Calculated properties

When HgP$_2$H$_4$ (Cc) is calculated with DFT-r2SCAN, the effective hole mass along a direction 4° from the a axis is 0.32 m_0, the effective mass of holes at 4° to the ab-plane normal is 5.5 m_0 and the effective hole mass parallel to b is 23 m_0.